Computed values

SnGe₂Si₆C in Cm, #8 by HSE -> hole mass (harmonic mean over directions) 0.207 m_e, energy of mixing from Ge3Si6C and Sn3Si6C in the Cm structure -34.43 meV/atom
Hf2TiSiO8 in P2/m, at 9 GPa by optB88-vdW -> hole mass (harmonic mean over directions) 1.804 m_e
Tl₂TeCl₂Br₄ in I4/m, #87 by GGA-PBEsol -> hole mass (harmonic mean over directions) 2.435 m_e
CsOsF₆ in R3̄m, #166 by r²SCAN (remark: doubtful) -> hole mass (harmonic mean over directions) 8.299 m_e
Ga₄InAl₂N₇ in R3m, #160 by r²SCAN (remark: doubtful) -> hole mass (harmonic mean over directions) 0.802 m_e
NaCl in R3m, #160, -1.5% (112̄0) biaxial strain by GGA-PBEsol -> hole mass (harmonic mean over directions) 2.062 m_e, energy relative to the unstrained cell 0.586 meV/atom, mean in-plane stress, positive in tension -0.129 GPa
MgHgSn₂As₂P₂ in C2, #5 by HSEsol -> hole mass (harmonic mean over directions) 0.164 m_e, energy of mixing from MgHgSn2As4 and MgHgSn2P4 in the I-4 structure 3.484 meV/atom
Pb₂SeTe, nanosheet, with the lattice vectors of Sn₂SeTe by LDA -> hole mass (harmonic mean over directions) 0.088 m_e
RbLaSeTe in R3m, #160 by WC -> hole mass (harmonic mean over directions) 0.567 m_e
RbKI₂O₆ in Pm, #6 by r²SCAN -> hole mass (harmonic mean over directions) 0.666 m_e
Cs2CdZnF6 in Fm-3m by GAM (remark: doubtful) -> hole mass (harmonic mean over directions) 1.287 m_e
FrAgSnCl₂F₄ in C2, #5, (001)-plane biaxial strain: +1.6%, cell clamped out of plane by HSE (remark: doubtful) -> hole mass (harmonic mean over directions) 5.987 m_e
PbGe2Br6 in C2/m by LDA (remark: doubtful) -> hole mass (harmonic mean over directions) 1.052 m_e
Ba3In2P4 in C2/c by r²SCAN -> hole mass (harmonic mean over directions) 0.437 m_e
MgCdHg₂Se₄ in Cm, #8 by r²SCAN -> hole mass (harmonic mean over directions) 0.130 m_e
Sc₃Y₂Ga₂N₇ in R3m, #160, -1.2% (0001) biaxial strain by GGA-PBEsol -> hole mass (harmonic mean over directions) 0.616 m_e, energy relative to the unstrained cell 4.886 meV/atom, mean in-plane stress, positive in tension -5.566 GPa
K₄Na₂AsBi in P6̄m2, #187 by r²SCAN+rVV10 -> hole mass (harmonic mean over directions) 0.424 m_e
C₆N₆O₃ in P2₁, #4, +2.25% (001) biaxial strain by r²SCAN+D3(BJ) (remark: doubtful) -> hole mass (harmonic mean over directions) 4.777 m_e
Cd₄MgZnS₆ in P1, #1 by r²SCAN -> hole mass (harmonic mean over directions) 0.426 m_e, energy of mixing from Cd2MgS3 and Cd2ZnS3 in the Cc structure 1.698 meV/atom
YCrF₆ in Fm3̄m, #225 by GGA-PBEsol (remark: doubtful) -> hole mass (harmonic mean over directions) 7.761 m_e
W₂S₃Te in P2/m, #10 by rev-vdW-DF2 -> hole mass (harmonic mean over directions) 0.793 m_e, shear modulus (Hill average) 37.63 GPa, Young's modulus (Hill average) 91.98 GPa, Poisson's ratio (Hill average) 0.222
C₁₂H₁₄N₄O₆Zn in P1̄, #2, at 1 GPa by LDA (remark: doubtful) -> hole mass (harmonic mean over directions) 2.512 m_e
LaAgTiO₄ in P4/nmm, #129 by GGA-PBEsol -> hole mass (harmonic mean over directions) 1.333 m_e
brookite TiO2 in Pbca, +6.75% shear strain between [010] and [001] by r²SCAN -> hole mass (harmonic mean over directions) 1.677 m_e, energy relative to the unstrained cell 14.86 meV/atom, shear stress 6.405 GPa [experimental value: unstrained TiO2 (anatase, I41/amd): hole mass = 0.8 m_e]